With PBEsol, we obtain for orthorhombic CuInTe2 (space group #31) ((001) biaxial strain, ε = -1.5%) a strain energy per atom of 2.354 meV/atom and an average in-plane normal stress (+ tensile, − compressive) of -0.867 GPa.
Calculations on amorphous Zr46Hf31Ta23 oxide with r²SCAN+rVV10 (remark: a learned potential made the glass) yield a high-frequency relative permittivity (ε∞) of 4.57 and an εs of 21.6.